DFT results

Sc₂Ni₂Si₃ (Cmcm), V(Si)× defect, 8f site at (0, 0.43, 0.07), Si-rich conditions
functional: r²SCAN
unrelaxed formation energy: 2.45 eV
change of net moment: 0.0 μB

Zr₄Co₄Si₇ (I4/mmm), V(Zr)× defect, Zr-rich chemical potentials, position 8i, (x, y, z) = (0.2, 0, 0)
functional: r²SCAN
unrelaxed formation energy: 4.00 eV
change of net moment: 0.0 μB

Na2Zn2O3 (P43212), neutral O vacancy, site 8b at 0.01 0.74 0.59, O-rich
functional: r²SCAN
unrelaxed formation energy: 4.58 eV
change of net moment: 0.0 μB

Si2ON2 (Cmc21), neutral Si vacancy, Si-rich
functional: r²SCAN
unrelaxed formation energy: 13.81 eV

LaCuSe₂ (P2₁/c), V(Cu)× defect, Cu-rich chemical potentials
functional: r²SCAN
unrelaxed formation energy: 0.45 eV

diopside (calcium magnesium disilicate) (C2/c), V(Ca)× defect, Ca-rich chemical potentials
functional: r²SCAN
unrelaxed formation energy: 11.55 eV
change of net moment: 2 μB

hexagonal iron monogermanide (P6/mmm), V(Fe)× defect, Fe-rich chemical potentials
functional: r²SCAN
unrelaxed formation energy: 0.98 eV
change of net moment: 2.6 μB

LaScGe (I4/mmm), neutral La vacancy, La-rich
functional: r²SCAN
unrelaxed formation energy: 3.30 eV